Calculated properties

Zr2(PO4)3 in Pbcn, #60; r²SCAN; nearest-neighbour P–O distance 1.52 Å; nearest-neighbour Zr–O distance 2.05 Å
HfZrGe4 in Amm2; r²SCAN; free-carrier plasma frequency 3.67 eV; Fermi velocity vF (rms) 5.87 ×10⁵ m/s; ρ0λ product 23.7 ×10⁻¹⁶ Ω m²; minimum plasma energy ħω_p 2.28 eV; maximum plasma frequency 4.24 eV; resistivity scaling figure of merit ρλ for the best axis 17.6 ×10⁻¹⁶ Ω m²
tungsten platinum selenide WPtSe4 in C2/m, #12; r2SCAN+rVV10; ρ_calc 8.826 g cm⁻³; mean NN distance 2.532 Å; lattice parameter along the a axis 12.95 Å; unit cell dimension b 3.538 Å; c 6.500 Å; β angle of the conventional unit cell 118.6 deg
LiNiC2O6 in R-3, #148; PET-OMat-S (machine-learned potential); incompressibility 57 GPa